B2NP in P-6m2
functional: rVV10
conventional cell volume (4 atoms): 50.83 Å³

Lu2SbO2 in I4/mmm
functional: MS-B86bl
conventional cell volume: 186.9 Å³
number of atoms in the cell: 10

SrNiSnN in P4/nmm
functional: DFT (r2SCAN)
conventional cell volume (8 atoms): 147.3 Å³

SrTaO3 in P4/mbm
functional: DFT-LDA
conventional cell volume (Z = 2): 125.6 Å³

BeO in I4/m
functional: r²SCAN+D3(BJ)
conventional cell volume: 125.9 Å³
number of atoms in the cell: 16

MnSn2 in I4/mcm
functional: DFT-LDA
conventional cell volume (Z = 4): 216.6 Å³

MgBi2 in C2/m
functional: r²SCAN+rVV10
conventional cell volume: 343.6 Å³
number of formula units Z: 4
volume per atom: 28.63 Å³

ordered Hf0.5Zr0.5O2 in P-4m2
functional: DFT-LDA
conventional cell volume (6 atoms): 63.84 Å³
volume per atom: 10.64 Å³

CuCd2GaTe4 in I-42m
functional: HSE03
conventional cell volume: 504.2 Å³
number of atoms in the cell: 16
volume per atom: 31.51 Å³

Pd4SiSb7 in R3
functional: DFT (r2SCAN)
conventional cell volume (hexagonal axes): 805.0 Å³
number of formula units Z: 3

Cd2ZnSe3 in P3m1
functional: MACE-MPA-0 (machine-learned potential)
conventional cell volume: 335.7 Å³
number of formula units Z: 2

Rb2B2Se7 in C2/c
functional: DFT (r2SCAN)
conventional cell volume (Z = 4): 1272 Å³
volume per atom: 28.90 Å³

Au in Fm-3m
functional: DFT (PBE)
conventional cell volume (4 atoms): 71.81 Å³
volume per atom: 17.95 Å³

CdTe in Pbca
functional: r²SCAN+rVV10
conventional cell volume (Z = 8): 559.0 Å³
volume per atom: 34.94 Å³

Cs2KRbPt2C4 in Cm
functional: hybrid DFT (HSE06)
conventional cell volume: 554.0 Å³
number of formula units Z: 2
volume per atom: 27.70 Å³

PbTe in P6_3/mmc
functional: PET-OMat-S (machine-learned potential)
conventional cell volume (Z = 2): 144.1 Å³

ZrPdCuBi in F-43m
functional: DFT (r2SCAN)
conventional cell volume: 300.2 Å³
number of atoms in the cell: 16

NaZn2 in Fd-3m
functional: DFT-LDA
conventional cell volume: 405.1 Å³
number of atoms in the cell: 24
volume per atom: 16.88 Å³

K2NiF4-type Ba2ZrO4
functional: vdW-DF
conventional cell volume: 250.3 Å³
number of formula units Z: 2

NaY(BH4)4 in C222_1
functional: DFT (r2SCAN)
conventional cell volume (Z = 4): 949.5 Å³
volume per atom: 10.79 Å³

Ba4SnBr10 in I4/m
functional: hybrid DFT (HSE06)
conventional cell volume: 1111 Å³
number of atoms in the cell: 30

Ta7W in C2/m
functional: EAM (force field)
conventional cell volume (Z = 2): 283.0 Å³

Mg3STe2 in P3m1
functional: PET-OMAD-S+D3(BJ) (machine-learned potential)
conventional cell volume: 169.9 Å³
number of atoms in the cell: 6
volume per atom: 28.31 Å³

CsAuF2 in R-3m
functional: DFT-LDA
remark: doubtful: it relaxed to a cell whose proportions differ from the given one's by over 8%
conventional cell volume (hexagonal axes, 12 atoms): 213.9 Å³
volume per atom: 17.83 Å³